crystal	space group	case	functional	electronic specific heat coefficient [mJ/(mol K²)]
ordered TiS0.5Se0.5Te	P3m1	-	PBEsol+DMFT	3.555
Hf3MoC2N2	R-3m	-	PBEsol+DMFT	5.936
Rh2Al2Si	P-3m1	-	PBEsol+DMFT	4.530
Cr6CSe2	C2/m	-	PBEsol+DMFT	27.450
SmRh2Ge2	I4/mmm	-	PBEsol+DMFT	7.220
Rh5Ni4	I4/mmm	(101) surface, 6.6 Å film	PBEsol+DMFT	84.492
BaFe2Si2	I4/mmm	(101) surface, 3.8 Å film	PBEsol+DMFT	94.80
Co2Pt3	I4/mmm	(110) surface, 3.8 Å film	PBEsol+DMFT	152.20